Crystal; Space group; Functional; Remark; Result
Na2GeO2(OH)2·5H2O; P21; r2SCAN+rVV10; -; theoretical band gap 4.85 eV
tetragonal ordered KBr0.2I0.8; I4/mmm; rSCAN; doubtful: it includes the strain energy of another functional's geometry; energy of formation -1.83 eV/atom
tetragonal Al4CuIr5; P4/mmm; r2SCAN; -; phonon-limited resistivity at 300 K 6.4 μΩ cm
rhombohedral NpBr2F; R3m; r2SCAN+rVV10; -; volume 25.9 Å³/atom